Simulation summary

Compound  Space group  System  Functional  Remark  Result  expt.
Ba3Gd2O7  I4/mmm  (101) surface, ending in O over Ba  DFT-r2SCAN  -  work function 4.24 eV  -
AlCs6Sb3(010) surface  P21/m  9.7 Å film  r²SCAN+rVV10  doubtful: it includes the strain energy of another functional's geometry  surface energy 0.36 J/m2  -
CuMoTi2  P4/mmm  -  DFT-r2SCAN  -  resistivity from phonons at 300 K (in the basal plane) 32.59 μΩ cm; resistivity from phonons at 300 K (along c) 29.98 μΩ cm; electron-phonon coupling constant λ 0.658; electrons' mean free path at 300 K 3.093 nm  -
CuPtY  Pnma  -  DFT-r2SCAN  -  density 10.33 g/cm³; energy above competing phases 27 meV/atom; cohesive energy 5.44 eV/atom; states at Fermi level 0.47 per eV per atom  -
TlCdCl2F  P21/m  -  r²SCAN+rVV10  -  hole density of states mass 6.3 m_e; effective density of valence states at 300 K 4e+20 per cm³; distance to the next valence band 0.00 eV  -
AgLuSe2  P-3m1  -  DFT-r2SCAN  -  energy above hull 10 meV/atom; cohesive energy 4.41 eV/atom; density 7.87 g/cm³  AgLuSe2 (orthorhombic, AgErSe2 type, P212121): density 7.64 g/cm³ (X-ray density)
Mg4SSe3  Pm-3m  -  DFT-PBEsol  -  lowest optical phonon at the zone centre (negative if imaginary) 80.25 cm⁻¹; mean electronic relative permittivity 6.391; long-wavelength refractive index (mean over directions) 2.528; birefringence (extraordinary less ordinary index) 0.000  -
Hg2ZnS3  Cmc21  Eu on Hg's site  r²SCAN with HSE06 band edges  -  transition level above valence band (+1/0) 0.22 eV; transition level below conduction band (+1/0) 1.03 eV  -